r2SCAN meta-GGA predicts that La4RuIn2 (P21/m) has an EFG Vzz (Ru) of 16.7 ×10²¹ V/m², an EFG asymmetry parameter η at the Ru site of 0.47, a Ru quadrupolar coupling constant CQ (absolute value) of 185 MHz and a frequency of the uppermost Ru NQR line of 53.4 MHz.